Calculated properties

Task: estimate the r2SCAN+SOC result for monoclinic BiRuSb (space group P2<sub>1</sub>/c, monoclinic).
Answer: bandgap (r2SCAN, SOC included) 0.16 eV

Task: estimate the DFT-HSE06 result for electrons trapped by the film itself in AlN glass (atomic ratio Al:N = 50:50) (site-averaged) (remark: this method failed its lab check in oxides; a learned potential made the glass).
Answer: U_eff (q = -1) -0.22 eV

Task: estimate the r2SCAN+U shifted to the HSE06 gap result for rhombohedral ZrNiF<sub>6</sub> (space group R-3, rhombohedral).
Answer: energy at which direct absorption first reaches 1 per micrometre 6.60 eV, calculated energy difference ΔE (absorption onset minus band gap) 0.11 eV, energy at which direct absorption first reaches 10 per micrometre 7.04 eV, α<sub>dir</sub>(589 nm) 0.00 per μm and ideal solar cell efficiency η (thickness L = 0.5 μm, direct absorption) 0.0 %

Task: estimate the DFT-r2SCAN result for monoclinic AlAg<sub>2</sub>CaF<sub>8</sub> (space group P2/m, monoclinic).
Answer: conduction-band effective mass 29.00 m_0

Q: What does r2SCAN, Reuss's bound at 300 K give for orthorhombic AuGe<sub>2</sub> (space group Pbca, orthorhombic)?
A: The bulk modulus (Reuss bound) at 300 K calculated with r²SCAN is 86.9 GPa.

Task: estimate the r2SCAN+rVV10 result for kawazulite (Bi<sub>2</sub>Te<sub>2</sub>Se) (T/K = 600).
Answer: lattice thermal conductivity 0.96 W/(m K), κ<sub>lat</sub> without phonon-isotope scattering 0.96 W/(m K), lattice thermal conductivity at a grain size of 100 nm 0.75 W/(m K), phonon thermal diffusivity D<sub>ph</sub> 0.77 mm²/s, volumetric heat capacity at constant volume 1.25 MJ/(m³ K) and heat-capacity-weighted relative anharmonic linewidth (% of phonon frequency) 7.2

Q: What does DFT-r2SCAN give for Y2ScMgO (space group P4/mmm)?
A: The imaginary part of the dielectric constant due to interband transitions at 0.5 eV is 19, the imaginary part of the dielectric constant due to interband transitions at 0.75 eV is 19, the imaginary part of the dielectric constant due to interband transitions at 1 eV is 22, the imaginary part of the dielectric constant due to interband transitions at 1.25 eV is 23, the imaginary part of the dielectric constant due to interband transitions at 1.5 eV is 17 and the imaginary part of the dielectric constant due to interband transitions at 2 eV is 18.

Task: estimate the r2SCAN+U result for orthorhombic V<sub>2</sub>SrO<sub>4</sub> (space group Pmmn, orthorhombic).
Answer: average atomic basin volume of strontium from Bader analysis 18.1 Å^3, average atomic basin volume of vanadium from Bader analysis 7.9 Å^3 and average atomic basin volume of oxygen from Bader analysis 14.1 Å^3

Task: estimate the r2SCAN with HSE06 band edges result for a silicon interstitial (Si<sub>i</sub>) in monoclinic Ca<sub>6</sub>K<sub>2</sub>Si<sub>4</sub>O<sub>15</sub> (space group P2/c, monoclinic).
Answer: transition level (4+/2+) above E<sub>v</sub> 2.29 eV, transition level (4+/2+) below E<sub>c</sub> 4.36 eV, transition level (2+/0) above E<sub>v</sub> 4.36 eV, transition level (2+/0) below E<sub>c</sub> 2.30 eV, transition level (0/2−) above E<sub>v</sub> 4.61 eV and transition level (0/2−) below E<sub>c</sub> 2.05 eV

Q: What does DFT-r2SCAN give for tetragonal Zn<sub>2</sub>Ag<sub>3</sub>NaSi<sub>2</sub>Se<sub>8</sub> (space group P-4, tetragonal)?
A: The magnetization M is 0.00 Bohr magnetons per atom.

Q: What does DFT-HSE06 give for monoclinic V<sub>2</sub>O<sub>5</sub>H (space group C2/m, monoclinic)?
A: The calculated band gap E<sub>g</sub> is 1.71 eV.

Q: What does DFT-HSE06 give for AsTe (space group I4/mmm)?
A: The lowest zone-centre optic mode frequency (negative when imaginary) is -32.06 cm-1.

Task: estimate the DFT-HSE06 result for MgSiO<sub>3</sub> post-perovskite (space group Cmcm, orthorhombic).
Answer: longest Si–neighbour distance in the first coordination sphere 1.800 Å

Q: What does Boltzmann equation in r2SCAN give for tetragonal B<sub>2</sub>AsP (space group I-42d, tetragonal) (temperature: 300)?
A: The average κ<sub>L</sub> (r2SCAN, 300 K) is 257.9 W/(m K), the lattice thermal conductivity along the least conductive direction at 300 K (BTE, r2SCAN) is 257.85 W/(m K), the ratio of maximum to minimum directional lattice thermal conductivity at 300 K from the Boltzmann transport equation with the r2SCAN functional is 1.00, the mean relative phonon linewidth at 300 K (BTE, r2SCAN) is 0.12 % and the relative coherence contribution to the lattice thermal conductivity at 300 K (BTE, r2SCAN) is 0.09 %.

Task: estimate the DFT-r2SCAN result for γ-Ca<sub>2</sub>SiO<sub>4</sub> (space group Pnma, orthorhombic).
Answer: conduction-band effective mass 0.60 m_0

Q: What does r2SCAN+rVV10 give for cubic CaF<sub>2</sub> (111) covered by tetragonal NbAs (103) (remark: this method failed a lab check: work of separation)?
A: The separation work is 0.53 J/m².